Calculated properties

We ran Boltzmann equation in PET-MAD, on a structure that the potential relaxed and DFT didn't on MgCa2C3O9 (P2_1, no. 4) (temperature: 300) and found that its average phonon linewidth-to-frequency ratio at 300 K from the Boltzmann transport equation with a machine-learned interatomic potential is 15.90 %.